DFT results

formula, symmetry, case, theory, remark, E_f [eV]
KScSeTe, "R3m, no. 160", "neutral missing Se atom (VSe), 28-atom cell, chemical potentials of the pure elements", PBEsol, -, 4.11
Ge2TeS2, "Cc, no. 9", "neutral S antisite on the Te site (STe), 30-atom cell, chemical potentials of the pure elements", r2SCAN-L, doubtful: it includes the strain energy of another functional's geometry, -0.49